Computed values

KV<sub>4</sub>O<sub>10</sub> (Cmcm, #63) | vdW-DF2 | cell volume 854.4 Å³ | number of atoms in the cell 60
VMoF<sub>6</sub> (I4/mmm, #139) | DFT (PBEsol) | cell volume 249.3 Å³ | number of formula units Z 2
LaLu<sub>2</sub>AlO<sub>6</sub> (Pmn2<sub>1</sub>, #31) | r2SCAN meta-GGA | cell volume (Z = 2) 263.7 Å³ | volume per atom 13.19 Å³
SiO<sub>2</sub> (C2, #5) | rSCAN | cell volume (Z = 8) 408.2 Å³ | volume per atom 17.01 Å³
Ga<sub>3</sub>BN<sub>4</sub> (P6<sub>3</sub>mc, #186) | PET-MAD-S 1.6 (machine-learned potential) | cell volume (Z = 2) 156.4 Å³
δ-YH2 (Fm-3m) | r2SCAN meta-GGA | cell volume (Z = 4) 140.5 Å³
BiCuVO5 (P212121) | r2SCAN meta-GGA | cell volume (Z = 4) 431.4 Å³ | volume per atom 13.48 Å³
AgC<sub>6</sub>F<sub>5</sub> (Cmcm, #63) | rev-vdW-DF2 | cell volume 620.9 Å³ | number of atoms in the cell 48